DFT results

DFT-LDA gives K2PbSnSb2 (potassium lead tin antimonide) (space group #156) a c33 of 31.64 GPa, a c44 of 15.90 GPa, a Poisson's ratio (Hill) of 0.250, a speed of sound (longitudinal, polycrystalline) of 2.936 km/s, a shear sound speed (polycrystalline) of 1.695 km/s and a Debye temperature from elastic wave velocities of 172.1 K.